Simulation summary

We ran r2SCAN+rVV10 on triclinic C₂H₈NNaO₆P₂ (#2) and found that its shear modulus is 14.4 GPa, its Young's modulus is 37.2 GPa, its Poisson ratio is 0.29, its density is 2.04 g/cm³, its hydrostatic bulk modulus is 25.4 GPa and its universal anisotropy index is 2.3.